Computed values

With PBEsol, we obtain for TaNi3 in R-3m, rhombohedral a volume of the conventional unit cell (hexagonal axes) of 429.0 Å³ and a number of atoms in the cell of 36.

With SevenNet-l3i5 (machine-learned potential), we obtain for TaSiC2 in P63mc a volume of the conventional unit cell of 99.60 Å³ and a number of atoms in the cell of 8.